Simulation summary

According to r2SCAN, Pr4NS3Cl3 [P63mc] (remark: signs depend on the cell's orientation) has a second-harmonic coefficient (d33) of 14.4 pm/V and a second-harmonic coefficient (d31) of -2.65 pm/V.